{"compound": "tetragonal GeHg₂Te₄", "space_group": "No. 82", "system": "sheared by +1.12% between the [001] and [100] axes", "method": "DFT-r2SCAN", "energy relative to the unstrained cell [meV/atom]": 0.234, "shear stress [GPa]": 0.201}
{"compound": "trigonal yttrium oxyselenide", "space_group": "No. 164", "system": "under biaxial strain of +2.4% in the (0001) plane", "method": "DFT-PBEsol", "energy relative to the unstrained cell [meV/atom]": 12.66, "mean in-plane stress, positive in tension [GPa]": 4.902}
{"compound": "zinc-blende boron phosphide", "system": "uniaxially strained by +2% along [110]", "method": "PET-MAD-S 1.6 (machine-learned potential)", "energy relative to the unstrained cell [meV/atom]": 5.336, "uniaxial stress, positive in tension [GPa]": 7.131}
{"compound": "rhombohedral SeTe₂", "space_group": "No. 160", "system": "under biaxial strain of -2% in the (0001) plane", "method": "r2SCAN+D3(BJ)", "energy relative to the unstrained cell [meV/atom]": 6.508, "mean in-plane stress, positive in tension [GPa]": -1.724}